Calculated properties

RbScGeCl6 (space group P312, trigonal)
functional: HSE06 hybrid DFT
theoretical minimum vertical gap between the valence and conduction bands: 4.36 eV
theoretical band gap including spin-orbit coupling: 4.34 eV

niobium monoxide (NbO) (space group Pm-3m, cubic), +1% biaxial strain in the (110) plane
functional: SevenNet-0 (machine-learned potential)
remark: without LO-TO splitting
ω_max(Γ): 376 cm-1

CsTlGeI4 (space group I4mm, tetragonal)
functional: r2SCAN+rVV10
VB1–VB2 splitting: 1.16 eV

zinc aluminum telluride (ZnAl2Te4) (space group P-42m, tetragonal)
functional: r2SCAN+rVV10
formation energy relative to the convex hull: 6 meV per atom
cohesive energy: 3.29 eV/atom
crystallographic density D_x: 4.94 g/cm3
formation energy per atom including spin-orbit coupling: -0.535 eV/atom
lab value: ZnAl2Te4 (defect chalcopyrite, I-4): density 4.95 g/cm³ (structure assignment uncertain)

TiNbRu2 (space group Fm-3m, cubic)
functional: r2SCAN meta-GGA
density of states at the Fermi energy: 0.84 per eV per atom

film of body-centered cubic Li(100) on cubic LaPb3(100)
functional: r2SCAN+rVV10
interfacial work of separation: 1.65 J/m2
shortest interatomic distance across the interface: 2.87 Å
work function difference (film minus the substrate): -1.12 eV

scandium monotelluride (ScTe) (space group P6_3/mmc, hexagonal)
functional: r2SCAN meta-GGA
modulus of rigidity: 34.2 GPa
Young's modulus E: 87.9 GPa
Poisson's ratio: 0.29
crystallographic density D_x: 5.64 g/cm3
modulus of hydrostatic compression: 68.3 GPa
elastic anisotropy (universal index): 1.2
lab value: ScTe (hexagonal, P63/mmc): density 5.65 g/cm³ (298 K)

hexagonal Ti(10-10)/rhombohedral NaBiO3(0001)
functional: r2SCAN+rVV10 with HSE06 band edges
remark: this method failed a lab check: a barrier's change between two metals on one substrate
electron barrier height: -0.63 eV
hole barrier height: 3.27 eV